DFT results

| Crystal | Symmetry | Theory | Remark | e34 coefficient [C/m²] | e36 coefficient [C/m²] |
|---|---|---|---|---|---|
| Cu2Ga2Te3S | C2 | r²SCAN+rVV10 and r²SCAN | signs depend on the cell's orientation | -0.02 | -0.04 |